At the r²SCAN level, MoB₃ in R3̄m shows a total spin moment per formula unit of 0.00 μB.